Calculations on HfZr4N5 (I4/m) with r2SCAN yield an intensity reflection coefficient at 450 nm of 82 %, an intensity reflection coefficient at 550 nm of 93 %, an intensity reflection coefficient at 633 nm of 95 % and an intensity reflection coefficient at 650 nm of 95 %.
With r²SCAN+rVV10, we obtain for amorphous Bi₂O₃-doped TiO₂ (18.3 mol% Bi₂O₃) (remark: a learned potential made the glass) an isochoric specific heat capacity from harmonic phonons at 100 K of 0.178 J/(g K), an isochoric specific heat capacity from harmonic phonons at 150 K of 0.267 J/(g K), an isochoric specific heat capacity from harmonic phonons at 200 K of 0.336 J/(g K), an isochoric specific heat capacity from harmonic phonons at 250 K of 0.388 J/(g K), an isochoric specific heat capacity from harmonic phonons at room temperature of 0.425 J/(g K) and an isochoric specific heat capacity from harmonic phonons at 400 K of 0.473 J/(g K).
Calculations on C₃₀H₄₄S₄ (P1̄) with r²SCAN+rVV10 yield a hull distance of 77 meV atom⁻¹, an E_coh of 4.55 eV atom⁻¹ and a ρ of 1.31 g cm⁻³.
Calculations on Cd2Sn2Sb3P (C2) (temperature: 300) with Boltzmann equation in PET-MAD, on a structure that the potential relaxed and DFT didn't (remark: without scattering by electrons) yield a lattice contribution to the thermal conductivity along b at room temperature (Boltzmann transport, ML interatomic potential) of 5.23 W/m-K and a MLIP-based BTE lattice thermal conductivity along c at room temperature of 4.96 W/m-K.
Calculations on Au₂Ba₈In₃ (Cmmm) with r2SCAN yield an interband contribution to ε2 at 3 eV of 5.4 and an interband contribution to ε2 at 5 eV of 4.2.
With r2SCAN, we obtain for CP₂V₆ (C2/m) a C11 of 283 GPa, a C12 of 168 GPa, a C13 of 180 GPa, a C22 of 370 GPa, a C23 of 129 GPa and a C33 of 429 GPa.
With r²SCAN shifted to the HSE06 gap, we obtain for C₆CdCs₂FeN₆ (Fm3̄m) a direct optical absorption onset E_onset at 10 μm⁻¹ of 6.33 eV, a linear absorption coefficient (direct transitions, 589 nm) of 0.00 per μm and an ideal solar cell efficiency for a 0.5 μm thick absorber with direct absorption only of 0.0 %.
With r2SCAN, we obtain for the 189Os Mössbauer spectrum of C14 YOs2 (P63/mmc) a mean IS (rel. to Ir-189 source) of -1.38 mm/s.
Calculations on Ba₄Br₂PbSe (P2/m) with r²SCAN+rVV10 yield a mean atomic volume of 39.7 Å³ per atom.
Calculations on Al₂Ti₃V (Cmmm) with r2SCAN yield a C44 of 97.4 GPa, a C55 of 100 GPa and a C66 of 15.1 GPa.
With r2SCAN, we obtain for AgF₅Li₄ (C2/m) a bulk elastic modulus of 58 GPa.
With LDA, we obtain for Hf₃Zr (P6̄m2) an E_form of 0.00 eV atom⁻¹.
Calculations on CoCuNiSn₂ (P3m1) with PBEsol yield an E_form of -0.13 eV atom⁻¹.
Calculations on Ca2Au3In6 (P-62m) with r2SCAN yield a colour parameter L* of 82, a CIE a* of -3, a b* of 2 and a CIELAB chroma of 3.
With r2SCAN, we obtain for Co₂Sc₂Ti (Immm) a magnetic moment of 0.00 μB per atom.
With r²SCAN+rVV10, we obtain for GeS₄Tl₄ (Cc) a dE_g/dP of -100 meV/GPa, a calculated band-gap deformation potential dE_g/d ln V of 2.31 eV, a calculated volume deformation potential of the minimum direct band gap of 2.63 eV and a bulk modulus (K) of 23.1 GPa.